formula, space group, case, theory, remark, result
bilayer with PtS2 on top of HfSSe, -, -, r2SCAN+rVV10, -, binding energy 14.34 meV/Å²; spacing 3.416 Å; interface dipole 0.007 eV
Ta2Ir2SnSi, Pm, -, r2SCAN, -, electron density of states mass 0.59 m_e; effective density of conduction states at 300 K 1.2e+19 per cm³; distance to the next conduction band 0.00 eV; hole mass 0.85 m_e; hole density of states mass 1.5 m_e; effective density of valence states at 300 K 4.7e+19 per cm³
CsI4Li3, "Pm, No. 6", -, r2SCAN+rVV10, -, energy above hull 6 meV/atom; cohesive energy 2.90 eV/atom; density 3.83 g/cm³; formation energy with spin-orbit coupling -1.454 eV/atom
Cd2HgSe3, "Cc, No. 9", Li-for-Hg substitution, HSE06, -, transition level above valence band (0/-1) 0.04 eV; transition level below conduction band (0/-1) 0.90 eV
SrPtGe, P-6m2, -, r2SCAN, -, states at the Fermi level 0.72 per eV per atom
NiV2O6, P-1, -, "r2SCAN+U with the gap of HSE06, with independent particles", -, film's extinction coefficient k at 193 nm 1.41; film's refractive index n at 193 nm 2.33
AgGaP2S6, "C2, No. 5", n-type carriers, HSE06 + SOC, -, "highest power factor over relaxation time (with a coefficient of at least 100 microvolt per K, 300 K) 2.4 ×10¹⁰ W/(m K² s); highest power factor over relaxation time (with a coefficient of at least 100 microvolt per K, 600 K) 6.7 ×10¹⁰ W/(m K² s)"
C8H14N2O9, "P21, No. 4", -, r2SCAN+rVV10, -, electron mass (at 33° from the normal to the bc plane) 4.2 m_e; electron mass (along b) 6.7 m_e; electron mass (at 10° from [10−1]) 11 m_e
Li5SbSe, "I41md, No. 109", -, r2SCAN, -, bulk modulus 32 GPa
GaAlN2, R3m, (01-18) surface, r2SCAN, -, surface energy 2.3 J/m2
SrLa2Te4, Cmcm, -, r2SCAN+rVV10, -, shear modulus 15.9 GPa; Young's modulus 42.1 GPa; Poisson ratio 0.33; density 5.46 g/cm³; hydrostatic bulk modulus 40.5 GPa; universal anisotropy index 0.58
AgCuO4Sb, "P2/c, No. 13", -, r2SCAN+rVV10, -, largest atomic moment 0.67 μB; magnetisation 0.00 T; lead of parallel spins over the best other order -21.5 meV per magnetic atom
AlN3Sr3, "P21/c, No. 14", -, r2SCAN, -, elastic constant (C11) 136 GPa; elastic constant (C12) 54.3 GPa; elastic constant (C13) 72.4 GPa; elastic constant (C22) 135 GPa; elastic constant (C23) 53.3 GPa; elastic constant (C33) 149 GPa
Ir2SiTi, "Cmcm, No. 63", recoil-free γ-ray resonance absorption by iridium-193, r2SCAN, -, isomer shift against Ir metal (Ir) 0.03 mm/s
AgCd2GaS4, "Pmn21, No. 31", Mn-for-Ga substitution, r2SCAN with HSE06 band edges, -, zero phonon line (electron capture at charge 0) 1.15 eV; relaxation energy (electron capture at charge 0) 0.28 eV; mean phonon energy (electron capture at charge 0) 35 meV; emission peak if radiative (electron capture at charge 0) 0.87 eV
scheelite-type O4SiZr, -, Zr self-interstitial, HSE06, further charges may be stable, transition level above valence band (+4/+1) 4.44 eV; transition level below conduction band (+4/+1) 1.54 eV; transition level above valence band (0/-2) 5.71 eV; transition level below conduction band (0/-2) 0.27 eV
LiNbRb2S4, "Fddd, No. 70", -, r2SCAN+rVV10 shifted to the HSE06 gap, -, refractive index at long wavelengths 2.08; electronic permittivity 4.34; refractive index at 589 nm 2.21; birefringence at long wavelengths 0.087; birefringence at 589 nm 0.112; Abbe number 11
O8SnV3, "Cm, No. 8", -, HSE06, -, electronic permittivity 5.29; refractive index 2.30; birefringence 0.307; reflectance below the gap 0.155; electronic polarisability 20.5 Å³ per formula unit
AuInZr6, "P4/mmm, No. 123", -, r2SCAN, -, nearest neighbours (Zr–Au) 3.10 Å; nearest neighbours (Zr–Zr) 3.10 Å; nearest neighbours (Zr–In) 3.12 Å
BiFe2Sc6, "Immm, No. 71", -, r2SCAN, -, "sizes of spin moments (with spin-orbit coupling, Sc) 0.25 μB; sizes of spin moments (with spin-orbit coupling, Fe) 2.00 μB; net spin moment (with spin-orbit coupling) 1.27 μB per formula unit"
Ba4IrO6, "R-3c, No. 167", -, r2SCAN, -, highest phonon frequency 539 cm-1; mean phonon frequency 240 cm-1; Debye temperature of the mean phonon frequency 461 K; widest phonon gap 16 cm-1; zero point energy 44.7 meV/atom; isochoric specific heat at 298 K 0.285 J/(g K)
CrCsGeTe3, "P21/m, No. 11", -, r2SCAN+rVV10, -, energy above hull 14 meV/atom; cohesive energy 3.28 eV/atom; density 5.31 g/cm³; formation energy with spin-orbit coupling -0.590 eV/atom
BaMgO6Te2, "Pa-3, No. 205", (100) surface, r2SCAN, -, surface energy 0.1 J/m2
Mn2Pd8Zn, C2/m, -, r2SCAN, -, field gradient Vzz (Mn) -1.21 ×10²¹ V/m²; field gradient's asymmetry (Mn) 0.25; quadrupole coupling size (Mn) 9.67 MHz; highest NQR line (Mn) 2.87 MHz; field gradient Vzz (Zn) -0.99 ×10²¹ V/m²; field gradient's asymmetry (Zn) 0.59